Computed values

quaternary Heusler MnCoRhSn (F-43m) / r2SCAN / unit cell volume 231.0 Å³ / number of formula units Z 4 / volume per atom 14.44 Å³
hexagonal Ni2In / LDA / conventional cell volume (Z = 2) 78.52 Å³
magnesium zinc sulfide Mg4ZnS5 (R3m, No. 160) / r2SCAN / unit-cell volume (hexagonal axes) 661.2 Å³ / number of formula units Z 3 / volume per atom 22.04 Å³
Nb4CrFeB4 (P4/m) / PBEsol / unit-cell volume 111.4 Å³ / number of formula units Z 1